Calculated properties

r²SCAN gives InIr2U2 (P4/mbm, no. 127) a distance to the convex hull of 0.0 meV per atom, a cohesive energy of the solid of 6.14 eV per atom, a D(EF) of 1.00 per eV per atom, an unrenormalised electronic heat capacity coefficient of 11.75 mJ/(mol K²), a density of 15.3 g/cc and an energy of formation including the spin-orbit interaction of -0.655 eV per atom. r2SCAN+rVV10, harmonic predicts that CsZr4N5 (R-3m) has a r2SCAN first phonon gap ω_top/ω_bottom (no gap = 1) of 1.21, a zero-point energy (r2SCAN) of 59.8 meV per atom and a r2SCAN vibrational entropy at 298 K of 210 J/(mol K). r²SCAN predicts that Rh3NiB2 (Ibam, no. 72) has a distance to the convex hull of 35 meV per atom, a cohesive energy of the solid of 5.84 eV per atom, a D(EF) of 0.58 per eV per atom, an unrenormalised electronic heat capacity coefficient of 8.16 mJ/(mol K²) and a density of 9.52 g/cc. r²SCAN gives Cu5LaSi3 (Cmcm, no. 63) a distance to the convex hull of 50 meV per atom, a cohesive energy of the solid of 4.51 eV per atom, a D(EF) of 0.37 per eV per atom, an unrenormalised electronic heat capacity coefficient of 7.92 mJ/(mol K²) and a density of 6.58 g/cc. r²SCAN gives KHSeO3 (P-1) a phonon contribution to the entropy (T = 50 K) of 17.4 J/(mol K), a phonon contribution to the entropy (T = 100 K) of 49.8 J/(mol K), a phonon contribution to the entropy (T = 200 K) of 102.6 J/(mol K), a phonon contribution to the entropy (T = 298 K) of 141.0 J/(mol K), a phonon contribution to the entropy (T = 600 K) of 223.2 J/(mol K) and a phonon contribution to the entropy (T = 1000 K) of 291.0 J/(mol K). r2SCAN+rVV10 predicts that Ga15Sb13Te72 glass (remark: a learned potential made the glass) has a vibrational entropy at 300 K of 5.83 k_B per atom and a zero-point vibrational energy (ZPVE) of 18.7 meV per atom. PBEsol predicts that ZnKSb (P4/nmm, no. 129) has a standard entropy at 298.15 K of 130.56 J/(mol K). r²SCAN predicts that francisite-type YCu3O8Se2Cl has a phonon contribution to the entropy (T = 50 K) of 38 J/(mol K), a phonon contribution to the entropy (T = 100 K) of 111 J/(mol K), a phonon contribution to the entropy (T = 200 K) of 244 J/(mol K), a phonon contribution to the entropy (T = 298 K) of 351 J/(mol K), a phonon contribution to the entropy (T = 600 K) of 579 J/(mol K) and a phonon contribution to the entropy (T = 1000 K) of 760 J/(mol K). r2SCAN+rVV10 gives Mg2GeBi (R3m, no. 160) a distance to the convex hull of 95 meV per atom, a cohesive energy of the solid of 2.73 eV per atom, a D(EF) of 0.26 per eV per atom, an unrenormalised electronic heat capacity coefficient of 2.40 mJ/(mol K²), a density of 5.65 g/cc and an energy of formation including the spin-orbit interaction of -0.163 eV per atom. r²SCAN gives Nb5Sr10O14N5 (C2/m, no. 12) a distance to the convex hull of 100 meV per atom, a cohesive energy of the solid of 5.90 eV per atom, a D(EF) of 0.06 per eV per atom, an unrenormalised electronic heat capacity coefficient of 4.4 mJ/(mol K²) and a density of 5.28 g/cc. r²SCAN predicts that Be5Rh6Ta (Immm, no. 71) has a distance to the convex hull of 0.0 meV per atom, a cohesive energy of the solid of 5.64 eV per atom, a D(EF) of 0.22 per eV per atom, an unrenormalised electronic heat capacity coefficient of 6.4 mJ/(mol K²), a density of 10.05 g/cc and an energy of formation including the spin-orbit interaction of -0.676 eV per atom. PBEsol+DMFT predicts that Zn4Cu6VTa (I4/mmm, no. 139) has a coefficient of the T-linear term in the electronic heat capacity of 15.54 mJ/(mol K²).